Simulation summary

At the the study of a defect (r²SCAN, against HSE06's band edges) level, Cl on O's site in rock-salt ZnO (Fm-3m) shows an E_form (mid-gap Fermi level, growth conditions favoring the defect) of 1.03 eV.